Simulation summary

crystal & space group & method & remark & result \\
\hline
EuCaMn4P4 & P2/m & DFT-PBE & another spin order may be lower & magnetic moment 14.78 μB/formula unit \\
Sn4CoPr2 & #38 & r2SCAN+rVV10 & 4f moments left out & total spin moment per formula unit 0.00 μB \\
CeLiRbO3 & #63 & DFT (r2SCAN) & - & magnetic moment per formula unit 0.00 μB \\
FeAlB2O6 & #148 & PBEsol+SOC & not the ground state & magnetic moment 5.00 μB per formula unit \\
layered LiRhO2 & R-3m & DFT (r2SCAN) & - & net magnetic moment 0.00 μB/formula unit \\
Cu2Pt9Cr & #123 & DFT-PBEsol & another spin order may be lower & total magnetic moment 2.58 μB/formula unit \\
Fe3N4 & #227 & HSEsol & another spin order may be lower & magnetic moment per formula unit 3.91 μB \\
SnV3 & #63 & DFT (r2SCAN) & - & net magnetic moment 0.54 μB per formula unit \\
CoMg2Sr3O6 & #5 & DFT-PBEsol & another spin order may be lower & net moment per formula unit 3.0 μB \\
Fe2WB4 & #71 & DFT-PBE & other calculations of this phase find no net moment & net moment 1.31 μB per formula unit \\
CuBr & Fm-3m & r2SCAN+D4 & - & net magnetic moment 0.00 μB/formula unit \\
NiCo3 & #187 & PBEsol+SOC & - & magnetic moment 5.52 μB per formula unit \\
FePtGe2O6 & #65 & DFT (r2SCAN) & - & net magnetic moment 0.00 μB per formula unit \\
ScYLa2O6 & #14 & DFT (r2SCAN) & - & total magnetic moment per formula unit 0.00 μB \\
L21 SnNiRh2 & - & DFT-PBE & - & net magnetic moment per formula unit 1.05 μB \\
Ni3Sr2Si3P6 & #155 & DFT (r2SCAN) & - & magnetic moment per formula unit 0.00 μB \\